{"compound": "Ti2AuZn", "space_group": "Pmmm", "method": "r2SCAN", "magnetic ordering temperature in the mean-field approximation [K]": 378, "Curie–Weiss temperature [K]": 299, "spin wave (SW) bandwidth WSW [meV]": 428, "minimum magnon velocity v_min [km s⁻¹]": 13}